Calculated properties

titanium vanadium oxide Ti$_2$VO$_6$ [Pnnm] by HSE12s (remark: other calculations of this phase find no net moment) -> magnetic moment 1.00 μB/formula unit
niobium rhenium oxide NbReO$_6$ [P2$_1$/m] by r²SCAN+rVV10 -> total magnetic moment 0.00 μB/formula unit
CoNiAgIr [Pmm2] by HSE06 (remark: another spin order may be lower) -> net magnetic moment 4.23 μB per formula unit
Pt-Co-Al compound PtCo$_3$Al$_4$ [Im-3m] by PBEsol (remark: another spin order may be lower) -> total spin moment per formula unit 1.25 μB
K$_2$VFCl$_4$ [P4/mmm] by r2SCAN (remark: other calculations of this phase find no net moment) -> net magnetic moment 2.0 μB per formula unit
SrNiSi2O6 [C2/c] by r²SCAN+U -> total magnetic moment 0.00 μB per formula unit
nickel ruthenium germanide Ni$_3$RuGe$_4$ [Pm] by r2SCAN -> total magnetic moment 0.00 μB per formula unit
barium iron iridium oxide Ba$_4$FeIrO$_8$ [Cmmm] by r2SCAN -> net moment 0.00 μB/formula unit
manganese phosphide Mn$_3$P [Cmcm] by PBEsol (remark: not the ground state) -> total magnetic moment 1.38 μB per formula unit
MnFeCoNi [F-43m] by PBE -> total magnetic moment 8.74 μB per formula unit
tantalum vanadium carbide Ta$_2$VC$_3$ [C2/m] by r2SCAN -> net magnetisation per formula unit 0.00 Bohr magnetons
orthorhombic OsB2 [Pmmn] by r2SCAN -> magnetic moment per formula unit 0.00 μB
Fe$_2$Co$_6$PdPtNi$_6$ [I4mm] by PBE (remark: another spin order may be lower) -> total spin moment 20.92 μB per formula unit
LaTiNbO6 [P212121] by r2SCAN -> magnetic moment 0.00 μB/formula unit
La4Sn2I3 [P-3m1] by r²SCAN+rVV10 -> net magnetic moment 0.00 μB per formula unit
Mn-Cu-In compound MnCuIn$_4$ [I422] by PBEsol (remark: not the ground state) -> total magnetic moment per formula unit 2.34 μB
radium lanthanum iridium oxide Ra$_2$LaIrO$_6$ [Fm-3m] by r2SCAN -> total magnetic moment per formula unit 2.0 μB
Fe-Co-Ni compound Fe$_2$CoNi [R-3m] by PBEsol (remark: another spin order may be lower) -> magnetic moment 7.06 μB/formula unit
zirconium platinum phosphide ZrPt$_5$P [P4/mmm] by r2SCAN -> magnetic moment 0.00 μB/formula unit
cadmium zinc beryllium selenide CdZn$_3$Be$_4$Se$_8$ [P-42m] by r2SCAN -> net moment 0.00 μB/formula unit
manganese rhodium hydride Mn$_3$RhH [P6$_3$/mmc] by r2SCAN -> magnetic moment 0.00 μB/formula unit
Hf-Pt-Al compound HfPtAl [F-43m] by r2SCAN -> total spin moment per formula unit 1.0 μB
cobalt germanide Co$_5$Ge [P-3m1] by SCAN+rVV10 -> net magnetisation per formula unit 8.63 Bohr magnetons
Fe2(O2)(P2O7) [P-1] by r²SCAN+U -> net magnetic moment 0.00 μB per formula unit
calcium manganese osmium oxide Ca$_2$MnOsO$_6$ [P2$_1$/c] by r2SCAN -> total magnetic moment 1.0 μB per formula unit
L21 Ru$_2$VSi by vdW-DF3-opt2 (remark: in its own antiferromagnetic order) -> magnetic moment 0.00 μB/formula unit
Hf-Nb-Mo compound HfNb$_6$Mo$_5$ [P-3m1] by r2SCAN -> net moment 0.00 μB/formula unit
Li$_2$IBr [P3m1] by HSE06 -> magnetic moment per formula unit 0.00 μB
CrSn$_7$Ge$_2$O$_{20}$ [C2/m] by r2SCAN (remark: another spin order may be lower) -> net moment 1.98 μB/formula unit
Mg$_2$SnSiP$_4$ [I-4] by r²SCAN+rVV10 -> total magnetic moment 0.00 μB per formula unit
silicon(IV) oxide [P3$_1$21] by r²SCAN+rVV10 -> magnetic moment 0.00 μB/formula unit
cobalt copper germanide Co$_3$Cu$_2$Ge [Cmmm] by PBEsol (remark: another spin order may be lower) -> magnetic moment 3.06 μB per formula unit